DFT-r2SCAN predicts that the (110) surface of kappa-Co3AlC (Pm-3m) has a vacuum work function of 4.5 eV.

DFT-r2SCAN predicts that a Zr2Ir6B(111) slab (Fm-3m) (terminated by ZrIr3 over B) has a vacuum work function of 5.2 eV.

DFT-r2SCAN gives the (110) surface of B2 ScAg (Pm-3m) (ending in ScAg over ScAg) a vacuum work function of 3.7 eV.

DFT-r2SCAN gives the (001) surface of FeTi4S8 (C2/m) (ending in 2 S over FeTi2) a vacuum work function of 5.1 eV.

MS1 gives an Y3PtZn3Si2(10-10) slab (P-62m) (17.6 Å thick film) a vacuum work function of 2.9 eV.

r2SCAN+rVV10 predicts that the (110) surface of La2InBi5 (Cmmm) (ending in half a plane of InBi over Bi) has a vacuum work function of 3.9 eV.

r2SCAN+rVV10 gives a NaNbTe2(001) slab (P21/m) a vacuum work function of 1.9 eV.

DFT-r2SCAN predicts that a CuMnTeO6(001) slab (P42nm) (terminated by MnO2 over TeO2) has a vacuum work function of 5.1 eV.

optB88-vdW gives a MgLaRhGe2(100) slab (I-4m2) (12.5 Å thick film) a vacuum work function of 3.7 eV.

DFT-PBEsol predicts that a Ti8SnO(110) slab (C2221) has a vacuum work function of 3.8 eV.

r2SCAN+rVV10 gives an antiperovskite La3AlN(111) slab (terminated by La3Al over N) a vacuum work function of 3.1 eV.

r2SCAN+rVV10 gives a Li2CuSn2(100) slab (I41/amd) a vacuum work function of 4.1 eV.